Calculations on La4Ga2O9 cuspidine with r²SCAN yield a dν/dP of the highest-wavenumber mode of 7.3 cm-1/GPa, a Grueneisen coefficient of the highest-lying vibrational mode of 1.10, a minimum mode Grüneisen parameter for frequencies at or above 50 cm-1 of -0.7 and a bulk modulus of 115 GPa.